Simulation summary

Calculations on Ti2NbMo2 (R-3m, no. 166) with r2SCAN yield a saturation magnetization of 0.043 T and a spin polarization at the Fermi level of -2 %. With r2SCAN, we obtain for NaLiIrF6 (P-31c, no. 163) a saturation magnetization of 0.10 T. With r2SCAN, we obtain for Zr2Co3Cu (P63/mmc, no. 194) a saturation magnetization of 0.46 T and a spin polarization at the Fermi level of -30 %. With r²SCAN+rVV10, we obtain for Cs3U3SnS8 (R-3m, no. 166) a saturation magnetization of 0.17 T and a spin polarization at the Fermi level of 100 %. Calculations on CaMoF5 (P21/c) with r²SCAN+U yield a saturation magnetization of 0.32 T. Calculations on Ca3Ni7Pt2 (R-3m, no. 166) with r2SCAN yield a saturation magnetization of 0.19 T and a spin polarization at the Fermi level of -51 %. With r2SCAN, we obtain for Cs3RuF7 (P4/mbm, no. 127) a saturation magnetization of 0.10 T. Calculations on Co3RhPt12 (P4/mmm, no. 123) with r2SCAN yield a saturation magnetization of 0.56 T and a spin polarization at the Fermi level of -19 %. Calculations on Sc6CuSe2 (P-62m) with r2SCAN yield a saturation magnetization of 0.040 T and a spin polarization at the Fermi level of -7 %. With r²SCAN+rVV10, we obtain for Ag2PbInBr8 (P2/m) a saturation magnetization of 0.025 T and a spin polarization at the Fermi level of -11 %. With r²SCAN+U, we obtain for Ca2MnRuO6 (C2/m, no. 12) a saturation magnetization of 0.10 T and a spin polarization at the Fermi level of 100 %. Calculations on Ag2InF6 (P42/mnm, no. 136) with r2SCAN yield a saturation magnetization of 0.086 T and a spin polarization at the Fermi level of -100 %. Calculations on Ti2VO4 (P4322, no. 95) with r²SCAN+U yield a saturation magnetization of 0.00 T. With r2SCAN, we obtain for Zr3Co8Ni (R3m, no. 160) a saturation magnetization of 0.75 T and a spin polarization at the Fermi level of -44 %. Calculations on Ce2PuTaN6 (P21/c, no. 14) with r2SCAN yield a saturation magnetization of 0.26 T. With r²SCAN+rVV10, we obtain for Tl3CrSb2Te6 (C2/m, no. 12) a saturation magnetization of 0.092 T and a spin polarization at the Fermi level of 54 %. Calculations on Na2ZnMn2O6 (C2/m) with r²SCAN+U yield a saturation magnetization of 0.58 T. With r²SCAN+U, we obtain for Ac6PuO12 (R-3, no. 148) a saturation magnetization of 0.067 T. Calculations on Ba2Fe2AlF11 (P32, no. 145) with r²SCAN+U yield a saturation magnetization of 0.14 T. With r2SCAN, we obtain for La4AuSn (P21/m) a saturation magnetization of 0.006 T and a spin polarization at the Fermi level of 4 %. With r²SCAN+U, we obtain for Ni2Fe3Sb(PO4)6 (R3) a saturation magnetization of 0.027 T. Calculations on Eu2SAt2 (R-3m, no. 166) with r²SCAN+rVV10 yield a saturation magnetization of 0.91 T and a spin polarization at the Fermi level of 100 %. With r²SCAN+U, we obtain for Ni3Pa(BO3)4 (C2, no. 5) a saturation magnetization of 0.29 T and a spin polarization at the Fermi level of 100 %. With r2SCAN, we obtain for Y2MgSn2 (Immm, no. 71) a saturation magnetization of 0.11 T and a spin polarization at the Fermi level of -28 %.